[PBEsol+DMFT] V2Mo2S4Te3Se [Pm]: electronic heat capacity coefficient γ = 41.77 mJ/(mol K²)
[PBEsol+DMFT] SrNiGe3 [I4mm, no. 107]: electronic heat capacity coefficient γ = 4.130 mJ/(mol K²)
[PBEsol+DMFT] CrPt5 [P4/mmm, no. 123], +1% biaxial strain in the (001) plane, other dimensions held: electronic heat capacity coefficient γ = 30.900 mJ/(mol K²)
[PBEsol+DMFT] Ru2O3 [C2/m, no. 12], on the lattice of V2O3: electronic heat capacity coefficient γ = 8.390 mJ/(mol K²)
[PBEsol+DMFT] Zr2NbCo6Sn3 [Immm]: electronic heat capacity coefficient γ = 83.29 mJ/(mol K²)
[PBEsol+DMFT] CoV2Si2 [P4/mbm, no. 127]: electronic heat capacity coefficient γ = 31.065 mJ/(mol K²)
[PBEsol+DMFT] Ti2IrCo2NiAl2 [P-4m2, no. 115]: electronic heat capacity coefficient γ = 26.704 mJ/(mol K²)
[PBEsol+DMFT] RuIr7 [Fm-3m, no. 225]: electronic heat capacity coefficient γ = 16.312 mJ/(mol K²)
[PBEsol+DMFT] TaNi3, (0001) slab, about 13 Å thick: electronic heat capacity coefficient γ = 5.128 mJ/(mol K²)
[PBEsol+DMFT] CrFe2ZnN [P4/mmm, no. 123]: electronic heat capacity coefficient γ = 56.95 mJ/(mol K²)
[PBEsol+DMFT] MoSe2 [C2/m], at 2 GPa: electronic heat capacity coefficient γ = 1.647 mJ/(mol K²)
[PBEsol+DMFT] CoS [P6_3/mmc, no. 194], on the lattice of TaS: electronic heat capacity coefficient γ = 23.52 mJ/(mol K²)